First-principles data

Task: estimate the DFT-r2SCAN result for MgMn3Rh3P4 [No. 187].
Answer: mean Mg Bader volume 5.7 Å^3, mean Mn Bader volume 10.2 Å^3, mean Rh Bader volume 16.6 Å^3 and mean P Bader volume 16.4 Å^3

Task: estimate the r²SCAN+rVV10 result for KLiNp2Te4 [No. 63].
Answer: mean K Bader volume 22.7 Å^3, mean Li Bader volume 3.7 Å^3, mean Np Bader volume 24.1 Å^3 and mean Te Bader volume 48.8 Å^3

Task: estimate the DFT-r2SCAN result for Y2Sc2O [No. 123].
Answer: mean Y Bader volume 22.3 Å^3, mean Sc Bader volume 25.7 Å^3 and mean O Bader volume 13.4 Å^3

Q: What does DFT-r2SCAN give for VAl2 [I41/amd]?
A: The mean V Bader volume is 14.7 Å^3 and the mean Al Bader volume is 14.2 Å^3.

Q: What does DFT-r2SCAN give for Hf2AlSi3 [No. 38]?
A: The mean Hf Bader volume is 14.1 Å^3, the mean Al Bader volume is 11.2 Å^3 and the mean Si Bader volume is 19.9 Å^3.

Task: estimate the r²SCAN+rVV10 result for BaHoAgSe3 [No. 63].
Answer: mean Ag Bader volume 19.9 Å^3, mean Ba Bader volume 26.7 Å^3, mean Ho Bader volume 16.0 Å^3 and mean Se Bader volume 31.9 Å^3

Q: What does r²SCAN+rVV10 give for In3BiSe [No. 11]?
A: The mean In Bader volume is 26.9 Å^3, the mean Bi Bader volume is 35.8 Å^3 and the mean Se Bader volume is 33.3 Å^3.

Task: estimate the DFT-r2SCAN result for Ag4SO4 [No. 121].
Answer: mean Ag Bader volume 20.0 Å^3, mean S Bader volume 3.6 Å^3 and mean O Bader volume 13.8 Å^3

Task: estimate the DFT-r2SCAN result for Ti2AlB2 [No. 65].
Answer: mean Ti Bader volume 9.7 Å^3, mean Al Bader volume 14.1 Å^3 and mean B Bader volume 11.5 Å^3

Task: estimate the DFT-r2SCAN result for Ga(IO3)3 (gallium iodate) [No. 173].
Answer: mean Ga Bader volume 6.9 Å^3, mean I Bader volume 16.4 Å^3 and mean O Bader volume 15.0 Å^3

Task: estimate the r²SCAN+U result for Pb2CoNpO8 [Cmmm].
Answer: mean Pb Bader volume 13.9 Å^3, mean Co Bader volume 9.8 Å^3, mean Np Bader volume 14.0 Å^3 and mean O Bader volume 13.8 Å^3

Q: What does DFT-r2SCAN give for OsPS [No. 14]?
A: The mean Os Bader volume is 15.2 Å^3, the mean P Bader volume is 14.7 Å^3 and the mean S Bader volume is 15.7 Å^3.

Task: estimate the r²SCAN+U result for Li2VO2F (lithium vanadium oxyfluoride) [No. 12].
Answer: mean Li Bader volume 2.9 Å^3, mean V Bader volume 7.6 Å^3, mean O Bader volume 12.4 Å^3 and mean F Bader volume 13.9 Å^3

Q: What does DFT-r2SCAN give for CrMn3Ge [No. 8]?
A: The mean Cr Bader volume is 13.0 Å^3, the mean Mn Bader volume is 13.3 Å^3 and the mean Ge Bader volume is 18.5 Å^3.

Task: estimate the DFT-r2SCAN result for V6WRh [No. 65].
Answer: mean V Bader volume 11.5 Å^3, mean W Bader volume 19.5 Å^3 and mean Rh Bader volume 19.7 Å^3

Q: What does r²SCAN+rVV10 give for LaPoI [Pmmn]?
A: The mean La Bader volume is 24.2 Å^3, the mean Po Bader volume is 53.0 Å^3 and the mean I Bader volume is 54.4 Å^3.